1. Ca6RhPt (Amm2): r2SCAN+rVV10 shear modulus G 16.6 GPa, Young's modulus (Y) 42.0 GPa, Poisson's ratio 0.27, volumetric mass density 3.74 g/cm³, bulk modulus B 28.0 GPa, universal elastic anisotropy (A_U) 0.76